Formula; Space group; Theory; Calculated band gap [eV]; observed
Bi2O3; I213, No. 199; HSE; 3.2; Bi2O3 (α): band gap = 2.85 eV (indirect)
Rb3Fe2GaO6; P2221; HSE; 4.5; -